First-principles data

formula; space group; functional; result
Al3TiTa4; Fmmm; DFT-PBEsol; "volume of the unit cell 531.5 Å³; number of formula units Z 4"
ZnPd3; Pm-3m; PET-MAD-S 1.6 (machine-learned potential); "volume of the unit cell 57.56 Å³; number of formula units Z 1"
Al3Ga2AsSb4; Cm; DFT-HSE06; volume of the unit cell (20 atoms) 557.4 Å³
aluminum monosulfide; R3m; r²SCAN+rVV10; volume of the unit cell (hexagonal axes, 12 atoms) 261.0 Å³